First-principles data

r²SCAN+U run on Sr2Co(BO3)2 in #12, (001) facet, terminated by Sr over 2 O finished: mean in-plane tensile surface stress = 0.3 N/m
r²SCAN run on Sc4CON2 in #139, (100) facet, terminated by Sc4CON2 over Sc4CON2 finished: mean in-plane tensile surface stress = 2.9 N/m
r²SCAN run on delafossite CuTaN2, (01-18) facet, terminated by N over CuTa finished: mean in-plane tensile surface stress = 1.2 N/m
r²SCAN run on high-temperature LaBO3, (10-1) facet, terminated by 2 O over B finished: mean in-plane tensile surface stress = 0.2 N/m